LiNpHfS₄ (No. 74) was studied in HSE, where its theoretical E_g equals 0.60 eV.
tetragonal LaVO4 (I41/amd) was studied in r²SCAN, where its number of 2p electrons per oxygen atom in filled states equals 4.7 and its O 2p-band center vs. VBM (occupied states) equals -1.71 eV.